Calculated properties

According to DFT-r2SCAN, Cs2CmF6 in P-3m1 has a hole effective mass in the ab plane of 25 m₀.

At the DFT-r2SCAN level, NaBeF3 in C2/c shows a mh* along [10−1] of 2.8 m₀.

At the DFT-r2SCAN level, GdDyZn2As2O2 in P4mm shows a hole effective mass in the ab plane of 0.29 m₀ and a c-axis hole mass mh,c of 1.9 m₀.

According to DFT-r2SCAN, Ga8O5(BO4)(BO3)3 in Cm has a hole mass along the b-axis of 13 m₀.

At the r2SCAN+rVV10 level, Re2SeS3 in P-1 shows a hole effective mass mh* at 16° to the [11−1] axis of 0.95 m₀, a hole effective mass mh* at 18° to the [111] axis of 1.2 m₀ and a hole band mass in a direction inclined at 15° to [100] of 2.2 m₀.

According to DFT-r2SCAN, RbTl(SH)2 in I4/m has a hole effective mass in the ab plane of 0.94 m₀ and a c-axis hole mass mh,c of 1.1 m₀.

At the DFT-r2SCAN level, CaAgF6 in P-1 shows a mh* along [01−1] of 0.60 m₀, a hole effective mass mh* at 13° to the [1−1−1] axis of 14 m₀ and a hole effective mass mh* at 21° to the [110] axis of 33 m₀.

According to r2SCAN+rVV10, Fr4TiSe4 in I-42m has a hole effective mass in the ab plane of 3.0 m₀ and a c-axis hole mass mh,c of 1.7 m₀.

At the DFT-r2SCAN level, RbCd2GaO4 in I-42m shows a hole effective mass in the ab plane of 1.8 m₀ and a c-axis hole mass mh,c of 2.1 m₀.

According to r2SCAN+rVV10, CsYSiS4 in P21 has a hole mass along the b-axis of 1.1 m₀, a hole band mass in a direction inclined at 3° to [100] of 2.7 m₀ and a hole effective mass at 3° from the c* axis of 24 m₀.

At the DFT-r2SCAN level, AgRuTeO6 in P-31c shows a hole effective mass in the ab plane of 3.2 m₀ and a c-axis hole mass mh,c of 1.4 m₀.

According to DFT-r2SCAN, TlAl(BO3)2 in R-3 has a hole effective mass in the ab plane of 2.1 m₀ and a c-axis hole mass mh,c of 14 m₀.

At the DFT-r2SCAN level, ordoñezite (ZnSb2O6) shows a hole effective mass in the ab plane of 1.1 m₀ and a c-axis hole mass mh,c of 11 m₀.

At the r2SCAN+rVV10 level, C6H4LiNO3 in C2/c shows a hole band mass in a direction inclined at 16° to [100] of 9.4 m₀, a hole mass along the b-axis of 38 m₀ and a hole effective mass at 16° from the c* axis of 46 m₀.

According to DFT-r2SCAN, BaSrNp2O6 in Cmmm has a c-axis hole mass mh,c of 1.5 m₀ and a hole mass along the b-axis of 1.9 m₀.

At the r2SCAN+rVV10 level, Ca6PoSe5 in C2/m shows a hole effective mass mh* at 13° to the [101] axis of 0.46 m₀, a hole mass along the b-axis of 0.85 m₀ and a hole effective mass mh* at 12° to the [10−1] axis of 0.89 m₀.

At the DFT-r2SCAN level, Ca2TiGeO6 in P4/mmm shows a hole effective mass in the ab plane of 2.0 m₀ and a c-axis hole mass mh,c of 1.4 m₀.

At the DFT-r2SCAN level, SrCuP2O7 in P21/c shows a mh* along a of 2.1 m₀.

At the r2SCAN+U level, Na2AgMnF8 in Cmmm shows a c-axis hole mass mh,c of 1.5 m₀ and a mh* along a of 7.1 m₀.

At the r2SCAN+rVV10 level, K2InAsCl6 in R3 shows a hole effective mass in the ab plane of 0.19 m₀ and a c-axis hole mass mh,c of 0.22 m₀.

According to r2SCAN+rVV10, C13H16N4O7 in P-1 has a hole band mass in a direction inclined at 2° to [100] of 5.7 m₀ and an effective mass of holes at 7° to the ac-plane normal of 32 m₀.

According to r2SCAN+rVV10, Y(NH3)Br3 in P-1 has a hole band mass in a direction inclined at 5° to [100] of 0.75 m₀, a hole effective mass mh* at 6° to the [01−1] axis of 4.1 m₀ and a hole effective mass mh* at 14° to the [1−1−1] axis of 26 m₀.

At the DFT-r2SCAN level, PbPtF6 in R-3m shows a hole effective mass in the ab plane of 4.9 m₀ and a c-axis hole mass mh,c of 1.0 m₀.

According to DFT-r2SCAN, Gd2InSbO7 in Imma has a mh* along a of 0.69 m₀, a hole mass along the b-axis of 1.6 m₀ and a c-axis hole mass mh,c of 4.4 m₀.

At the DFT-r2SCAN level, Cs2Np2O7 in C2/m shows a hole mass along the b-axis of 7.1 m₀.

At the DFT-r2SCAN level, EuReH9 in P63/mmc shows a hole effective mass in the ab plane of 20 m₀ and a c-axis hole mass mh,c of 18 m₀.

At the r2SCAN+U level, CaTiV(PO4)3 in Cc shows a mh* (5° from a*) of 5.6 m₀, a hole mass along the b-axis of 16 m₀ and a hole band mass in a direction inclined at 5° to [001] of 30 m₀.

At the r2SCAN+rVV10 level, TeS in P1 shows a hole effective mass at 30° from the c* axis of 0.19 m₀, a hole band mass in a direction inclined at 28° to [100] of 0.63 m₀ and an effective mass of holes at 11° to the ac-plane normal of 1.6 m₀.

At the DFT-r2SCAN level, RbCrUO6(OH)·H2O in P21/c shows a hole band mass in a direction inclined at 9° to [100] of 19 m₀, a hole mass along the b-axis of 21 m₀ and a hole effective mass at 9° from the c* axis of 24 m₀.

According to DFT-r2SCAN, Mg2RuH4 in Cmcm has a c-axis hole mass mh,c of 0.28 m₀, a hole mass along the b-axis of 0.78 m₀ and a mh* along a of 1.2 m₀.

According to r2SCAN+rVV10, AlSbO3 in P212121 has a hole mass along the b-axis of 3.1 m₀, a c-axis hole mass mh,c of 4.5 m₀ and a mh* along a of 19 m₀.

At the r2SCAN+rVV10 level, Cs2Mg2Te2Se in C2/m shows a hole mass along the b-axis of 0.96 m₀, a hole effective mass at 20° from the c* axis of 3.9 m₀ and a mh* along [10−1] of 38 m₀.